First-principles data

At the r2SCAN+rVV10 with HSE06 band edges level, a v_Sb center in ScSb3Te6 (space group R-3m) (in the growth environment that most promotes this defect) shows a defect formation energy at the valence band maximum (q = +3) of 0.65 eV, a defect formation energy at the valence band maximum (q = +2) of 0.76 eV, a defect formation energy at the valence band maximum (q = +1) of 0.63 eV, a defect formation energy at the valence band maximum (q = 0) of 1.54 eV, a defect formation energy at the valence band maximum (q = -1) of 1.76 eV and a defect formation energy at the valence band maximum (q = -3) of 2.07 eV.
According to r2SCAN+rVV10 with HSE06 band edges, a Ge_P center in NaP15 (sodium phosphide) (space group P-1) (Wyckoff 2i, x = 0.34, y = 0.69, z = 0.93, growth conditions giving the defect its lowest formation energy) has a defect formation energy at the valence band maximum (q = -1) of 1.75 eV.
At the r2SCAN with HSE06 band edges level, a C_P center in BaGe2P2 (space group P4_2mc) (in the growth environment that most promotes this defect) shows a defect formation energy at the valence band maximum (q = 0) of 2.99 eV and a defect formation energy at the valence band maximum (q = -1) of 3.33 eV.
According to r2SCAN with HSE06 band edges, an O_i center in Zr5Ti7O24 (zirconium titanium oxide) (space group Pc) (in the growth environment that most promotes this defect) has a defect formation energy at the valence band maximum (q = -2) of 7.09 eV.